When Mn substituting for Pt (5-fold site) in MoPt2Si3 (Pmc21) (12.5% Mn) is calculated with PBEsol+DMFT, the largest lasting moment of a d shell in the paramagnet is 2.626 μB and the largest instantaneous moment of a d shell is 2.946 μB.